DFT (r2SCAN) run on RuB₂ (ruthenium diboride) [Pmmn], dilute substitutional Ti on the Ru site (Ti_Ru) finished: solution energy at the solubility limit = 1.42 eV, ΔV = 0.2 Å³ per solute atom
DFT (r2SCAN) run on CoRu intermetallic [Pmma], dilute Sr impurity (remark: it replaces Ru) finished: solution energy at the solubility limit = 3.74 eV, ΔV = 13.6 Å³ per solute atom
DFT (r2SCAN) run on PrRhIn₅ intermetallic [P4/mmm], dilute V impurity (remark: it replaces Rh; 4f moments left out) finished: solution energy at the solubility limit = 0.67 eV, ΔV = 9.1 Å³ per solute atom, solute magnetic moment = 2.3 μ_B
r2SCAN+rVV10 run on Hf₃Te₂ (hafnium telluride) [I4/mmm], dilute Sc impurity (remark: it replaces Hf) finished: solution energy at the solubility limit = 0.68 eV, ΔV = 2.9 Å³ per solute atom
DFT (r2SCAN) run on LaMnSi₂ (lanthanum manganese silicide) [Cmcm], dilute Sb impurity (remark: it replaces Si) finished: solution energy at the solubility limit = 1.45 eV, ΔV = 13.7 Å³ per solute atom
DFT (r2SCAN) run on Fe2P-type dinickel phosphide, dilute Bi impurity (remark: it replaces P) finished: solution energy at the solubility limit = 2.25 eV, ΔV = 15.7 Å³ per solute atom